Simulation summary

When magnesium substituting for lithium in LiNbO3-type lithium tantalate (in the growth environment that most promotes this defect) is calculated with r²SCAN with HSE06 band edges (remark: further charges may be stable), the defect formation enthalpy with the Fermi energy at midgap is -1.64 eV.
We ran r²SCAN with HSE06 band edges on a silver monovacancy in Ag<sub>2</sub>Cd<sub>3</sub>P<sub>10</sub> (R3m) (under growth conditions most conducive to the defect, on the 3a site at (0, 0, 0)) (remark: further charges may be stable) and found that its defect formation enthalpy with the Fermi energy at midgap is 1.10 eV.
When potassium on the terbium site in KS<sub>2</sub>Tb (R-3m) (in the growth environment that most promotes this defect) is calculated with r²SCAN+rVV10 with HSE06 band edges (remark: further charges may be stable), the defect formation enthalpy with the Fermi energy at midgap is 0.75 eV.
When copper on the niobium site in Cu<sub>6</sub>NbTe<sub>8</sub>V (P-42m) (in the growth environment that most promotes this defect) is calculated with r²SCAN+rVV10 with HSE06 band edges (remark: further charges may be stable), the defect formation enthalpy with the Fermi energy at midgap is 0.98 eV.
We ran r²SCAN+rVV10 with HSE06 band edges on interstitial strontium in As<sub>2</sub>BaSr<sub>2</sub> (P-3m1) (in the growth environment that most promotes this defect) (remark: further charges may be stable) and found that its defect formation enthalpy with the Fermi energy at midgap is 0.50 eV.
We ran r²SCAN with HSE06 band edges on interstitial arsenic in As<sub>2</sub>O<sub>6</sub>Sr (P-31m) (in the growth environment that most promotes this defect) and found that its defect formation enthalpy with the Fermi energy at midgap is 4.01 eV.
We ran r²SCAN with HSE06 band edges on nitrogen substituting for oxygen in B<sub>4</sub>Ba<sub>2</sub>O<sub>11</sub>Sc<sub>2</sub> (C2/c) (4e position (0, 0.58, 0.25), grown under conditions most conducive to this defect) and found that its defect formation enthalpy with the Fermi energy at midgap is 1.72 eV.
We ran r²SCAN with HSE06 band edges on Zn on Li's site in LiCuCO3 (P21/c) (in the growth that favours it most) and found that its defect formation enthalpy with the Fermi energy at midgap is 2.21 eV.
When nitrogen substituting for oxygen in Ca<sub>2</sub>O<sub>3</sub>Zn (Cmc2<sub>1</sub>) (under growth conditions most conducive to the defect, on the 4a site at (0, 0.37, 0.05)) is calculated with r²SCAN with HSE06 band edges, the defect formation enthalpy with the Fermi energy at midgap is 2.90 eV.
When Cl on O's site in AlWO4 (C2/m) (site 4i at 0.1 0 0.8, in the growth that favours it most) is calculated with r²SCAN with HSE06 band edges (remark: further charges may be stable), the defect formation enthalpy with the Fermi energy at midgap is 2.13 eV.
When interstitial Mo in galena (PbS) (Fm-3m) (in the growth that favours it most) is calculated with r²SCAN+rVV10 with HSE06 band edges (remark: further charges may be stable), the defect formation enthalpy with the Fermi energy at midgap is 2.99 eV.
We ran r²SCAN with HSE06 band edges on interstitial beryllium in Be<sub>2</sub>N<sub>3</sub>P (Cmc2<sub>1</sub>) (in the growth environment that most promotes this defect) and found that its defect formation enthalpy with the Fermi energy at midgap is 4.11 eV.
When lithium substituting for cadmium in Cd<sub>3</sub>Cl<sub>8</sub>Hg (R-3m) (equilibrated with the crystal's decomposition phases) is calculated with r²SCAN+rVV10 with HSE06 band edges (remark: further charges may be stable), the defect formation enthalpy with the Fermi energy at midgap is 0.69 eV.
When lithium substituting for zinc in O<sub>3</sub>SrZn<sub>2</sub> (Immm) (in the growth environment that most promotes this defect) is calculated with r²SCAN with HSE06 band edges (remark: further charges may be stable), the defect formation enthalpy with the Fermi energy at midgap is -0.27 eV.
We ran r²SCAN with HSE06 band edges on O vacancy in InTa(PO4)2(SO4) (Cc) (site 4a at 0.44 0.45 0.36, in the growth that favours it most) (remark: further charges may be stable) and found that its defect formation enthalpy with the Fermi energy at midgap is 1.34 eV.
When a fluorine monovacancy in F<sub>10</sub>KY<sub>3</sub> (Fm-3m) (Wyckoff site 48h, x = 0, y = 0.17, z = 0.17, growth conditions giving the lowest defect formation energy) is calculated with r²SCAN with HSE06 band edges (remark: further charges may be stable), the defect formation enthalpy with the Fermi energy at midgap is -1.90 eV.
When magnesium substituting for lithium in CCsLiN<sub>2</sub> (P2/c) (in the growth environment that most promotes this defect) is calculated with r²SCAN with HSE06 band edges, the defect formation enthalpy with the Fermi energy at midgap is 0.04 eV.
When nitrogen substituting for oxygen in Bi<sub>2</sub>MgO<sub>4</sub> (C2/m) (4i site at (0.17, 0, 0.81), under the growth conditions most favorable for the defect) is calculated with r²SCAN with HSE06 band edges, the defect formation enthalpy with the Fermi energy at midgap is 3.22 eV.
We ran r²SCAN with HSE06 band edges on nickel substituting for lithium in alpha-AlLiO<sub>6</sub>Si<sub>2</sub> (in the growth environment that most promotes this defect) (remark: further charges may be stable) and found that its defect formation enthalpy with the Fermi energy at midgap is 1.09 eV.
When arsenic substituting for selenium in beta-gallium selenide (in the growth environment that most promotes this defect) is calculated with r²SCAN+rVV10 with HSE06 band edges, the defect formation enthalpy with the Fermi energy at midgap is 0.45 eV.
We ran r²SCAN+rVV10 with HSE06 band edges on silver substituting for cadmium in K2NiF4-type rubidium tetrachlorocadmate (in the growth environment that most promotes this defect) and found that its defect formation enthalpy with the Fermi energy at midgap is 0.24 eV.
When indium substituting for zirconium in HZO (Cmmm) (in the growth environment that most promotes this defect) is calculated with r²SCAN with HSE06 band edges (remark: further charges may be stable), the defect formation enthalpy with the Fermi energy at midgap is -0.17 eV.
We ran r²SCAN+rVV10 with HSE06 band edges on iron substituting for indium in BiInSe<sub>3</sub> (R3m) (in the growth environment that most promotes this defect) and found that its defect formation enthalpy with the Fermi energy at midgap is 0.67 eV.
We ran r²SCAN with HSE06 band edges on barium substituting for rubidium in F<sub>6</sub>Rb<sub>2</sub>Th (P-62m) (in the growth environment that most promotes this defect) (remark: further charges may be stable) and found that its defect formation enthalpy with the Fermi energy at midgap is -2.69 eV.